Simulation summary

[r²SCAN] BaPdSn₂ (space group Cmcm): L* (CIELAB colour) = 73, a* = 2, CIELAB b* = 5, CIE 1976 a,b chroma = 5